r²SCAN+rVV10 gives Rb2LiCaCl5 (Cmc2_1, orthorhombic) an E_above_hull of 16 meV/atom, an E_coh of 3.78 eV per atom and a ρ_calc of 2.61 g/cc.